First-principles data

| Compound | Space group | Functional | Remark | a-axis lattice thermal conductivity κ_lat at 300 K (r2SCAN+U, phonon BTE) [W/mK] | b-axis κ_L at 300 K from the phonon BTE with r2SCAN+U [W/mK] | κ_ph ∥ c (300 K, BTE, r2SCAN with Hubbard U) [W/mK] | Phonon thermal conductivity κ_ph in the direction where it is highest, from the Boltzmann equation with r2SCAN+U at 300 K [W/mK] | Directionally averaged isotopically pure lattice thermal conductivity κ_lat at 300 K from the Boltzmann transport equation with r²SCAN+U [W/mK] |
|---|---|---|---|---|---|---|---|---|
| Co2FeO4 | Imma | r2SCAN+U | without scattering by spins | 32.56 | 31.46 | 31.10 | 32.56 | 31.77 |
| MgVO3 | Cmcm | r2SCAN+U | without scattering by spins | 14.09 | 10.57 | 14.16 | 14.16 | 13.02 |
| Cd3CoFe8O16 | P-4m2, tetragonal | r2SCAN+U | without scattering by spins | 8.13 | 8.13 | 8.19 | 8.19 | 8.23 |